β-barium tetraborate | derived from r2SCAN and from diffusion Monte Carlo on cohesion (with LDA's fixed nodes) | volumetric cohesive energy E_coh/V calculated with diffusion QMC: 0.749 eV/Å³